Computed values

We ran r2SCAN shifted to the HSE06 gap on LiTmSiO<sub>4</sub> in Pnma and found that its refractive index at 589 nm (along a) is 1.72, its refractive index at 589 nm (along b) is 1.71 and its refractive index at 589 nm (along c) is 1.70.
We ran r2SCAN+rVV10 shifted to the HSE06 gap on Na<sub>3</sub>ScPu<sub>2</sub>Te<sub>6</sub> in C2/m and found that its refractive index at 589 nm (nearly perpendicular to the ab plane) is 2.61, its refractive index at 589 nm (along b) is 3.04 and its refractive index at 589 nm (at 5° from a) is 3.08.
When K<sub>2</sub>DyHoO<sub>4</sub> in P2/m is calculated with r2SCAN shifted to the HSE06 gap, the refractive index at 589 nm (perpendicular to the ab plane) is 1.78, the refractive index at 589 nm (along a) is 1.86 and the refractive index at 589 nm (along b) is 1.86.
When ZnGe<sub>2</sub>VO<sub>6</sub> in P2<sub>1</sub>/c is calculated with r2SCAN+U shifted to the HSE06 gap, the refractive index at 589 nm (along b) is 1.88, the refractive index at 589 nm (at 50° from a) is 1.90 and the refractive index at 589 nm (at 37° from c) is 1.91.
When MgThN<sub>2</sub> in Pnma is calculated with r2SCAN shifted to the HSE06 gap, the refractive index at 589 nm (along a) is 2.85, the refractive index at 589 nm (along b) is 3.09 and the refractive index at 589 nm (along c) is 2.99.
We ran r2SCAN shifted to the HSE06 gap+SOC on CsMgScI<sub>6</sub> in P312 and found that its refractive index at 589 nm (across c) is 2.01 and its refractive index at 589 nm (along c) is 1.96.
When CaMg<sub>2</sub>BiAs in P3m1 is calculated with r2SCAN shifted to the HSE06 gap+SOC, the refractive index at 589 nm (across c) is 3.97 and the refractive index at 589 nm (along c) is 4.01.
When LaMgH<sub>5</sub> in Cmcm is calculated with r2SCAN shifted to the HSE06 gap, the refractive index at 589 nm (along a) is 2.62, the refractive index at 589 nm (along b) is 2.52 and the refractive index at 589 nm (along c) is 2.65.